According to WC, a neutral native silicon interstitial (Si(i)) in Si5C (space group P2/m, No. 10) (simulation box of 24 atoms) has an electronic density of states near the Fermi level (within about 0.4 eV) of 0.153 states/eV per atom.
According to MS0, a neutral phosphorus antisite on the platinum site (P(Pt)) in SrLaPt2P2 (space group P6_3/mmc, No. 194) (simulation box of 36 atoms) has an electronic density of states near the Fermi level (within about 0.4 eV) of 0.319 states/eV per atom.
At the DFT-PBEsol level, Ba2Ir3Pt (space group Cm) shows an electronic density of states near the Fermi level (within about 0.4 eV) of 0.909 states/eV per atom and a relative energy E_rel (reference: R-3m ordering) of -1.732 meV atom⁻¹.
At the r2SCAN+SOC level, a neutral silver antisite on the gold site (Ag(Au)) (9-fold site) in Au8Ag3Ga2 (space group Cmmm, No. 65) (simulation box of 26 atoms) shows an electronic density of states near the Fermi level (within about 0.4 eV) of 0.288 states/eV per atom.
At the DFT-PBEsol level, PtFe6Ni7 (space group P4/mmm, No. 123) (external pressure of 4.5 GPa) (remark: doubtful: the average over energy may be far from the value at the Fermi level itself, and can even change the other way) shows an electronic density of states near the Fermi level (within about 0.4 eV) of 0.933 states/eV per atom.
According to hybrid DFT (HSE06), SrAuIn (space group Pnma, No. 62) (+1.5% (001) biaxial strain) has an electronic density of states near the Fermi level (within about 0.4 eV) of 0.400 states/eV per atom, an energy difference ΔE with respect to the unstrained lattice of 1.916 meV atom⁻¹ and a mean in-plane stress (negative in compression) of 0.770 GPa.
At the HISS level, CaIn3Bi2 (space group C2/c, No. 15) shows an electronic density of states near the Fermi level (within about 0.4 eV) of 0.313 states/eV per atom.
At the DFT-PBEsol level, Cu3CdO4 (space group R-3m, No. 166) shows an electronic density of states near the Fermi level (within about 0.4 eV) of 0.673 states/eV per atom.
According to r2SCAN+D3(BJ), ZrV2SnSe8 (space group P-3m1, No. 164) (non-spin-polarized) has an electronic density of states near the Fermi level (within about 0.4 eV) of 0.561 states/eV per atom and an energy relative to the ferromagnetically initialized configuration of 341.8 meV per V atom.
At the rev-vdW-DF2 level, a neutral tantalum antisite on the zirconium site (Ta(Zr)) in a sheet of Zr2TaS6 (simulation box of 27 atoms) (remark: doubtful: the cells may differ in a second way, such as a distortion that only some of them made, so their differences needn't come from the stated change) shows an electronic density of states near the Fermi level (within about 0.4 eV) of 0.312 states/eV per atom.
At the r2SCAN+SOC level, a substitutional sulfur impurity at the phosphorus site (S(P)) (site 2 of 2) in Ta5As2P3 (space group P-6m2, No. 187) (site fraction 1/9) shows an electronic density of states near the Fermi level (within about 0.4 eV) of 0.176 states/eV per atom.
At the vdW-DF2 level, Co6IrGe4 (space group P3m1, No. 156) shows an electronic density of states near the Fermi level (within about 0.4 eV) of 1.076 states/eV per atom, a DOS spin polarization near E_F of -32.85 % and a highest spin magnetic moment among all atomic sites of 1.429 Bohr magnetons.
According to MS0, Ga4Sb3As7 (space group R3, No. 146) (constrained to the Ga4Al3As7 lattice) has an electronic density of states near the Fermi level (within about 0.4 eV) of 0.358 states/eV per atom.
According to DFT (r2SCAN), La6As2SbBi3 (space group C2/m, No. 12) (external pressure of 6 GPa) has an electronic density of states near the Fermi level (within about 0.4 eV) of 0.159 states/eV per atom.
At the DFT-PBEsol level, Sn8PbGe (space group P4/m, No. 83) (remark: doubtful) shows an electronic density of states near the Fermi level (within about 0.4 eV) of 0.445 states/eV per atom.
At the r2SCAN+SOC level, Ba4MgZn3Al2 (space group Cm, No. 8) shows an electronic density of states near the Fermi level (within about 0.4 eV) of 0.633 states/eV per atom and an E_mix (ref. Ba2Zn2Al and Ba2Mg2Al, both Immm) of 5.795 meV atom⁻¹.